Calculated properties

Formula & Space group & Functional & Result \\
\hline
Ta4WOsTe2 & #99 & r2SCAN+rVV10 & conventional cell volume 157.1 Å³; number of formula units Z 1; volume per atom 19.64 Å³ \\
MgFeO2 & #88 & r2SCAN+U & cell volume 313.0 Å³; number of formula units Z 8 \\
AgBC4N4 & #215 & r²SCAN & unit cell volume (10 atoms) 189.5 Å³ \\
Li2TaAsO6 & #83 & BLYP+U & cell volume (10 atoms) 108.1 Å³ \\
Mo4W5 & P-3m1 & HSE06 & volume of the conventional unit cell 140.8 Å³; number of formula units Z 1 \\
Al(SH)S & Pm & r2SCAN+D4 & cell volume V (8 atoms) 156.4 Å³; volume per atom 19.55 Å³ \\
Rb2MgSnTe4 & I-42m & r2SCAN+rVV10 & cell volume V (Z = 2) 571.7 Å³ \\
triphylite (LiFePO4) & - & PBEsol & conventional cell volume (28 atoms) 285.3 Å³ \\
MgCu2O3 & #59 & PET-OMAD-S (machine-learned potential) & conventional cell volume 119.2 Å³; number of formula units Z 2 \\
PdAuSn8 & #21 & MACE-MPA-0 (machine-learned potential) & unit cell volume 507.9 Å³; number of atoms in the cell 20; volume per atom 25.39 Å³ \\
In2NAs & P-4m2 & PBEsol+D3 & cell volume 85.02 Å³; number of atoms in the cell 4 \\
Ca2TiTaO6 & I4/m & MACE-MPA-0 (machine-learned potential) & cell volume (Z = 2) 243.4 Å³ \\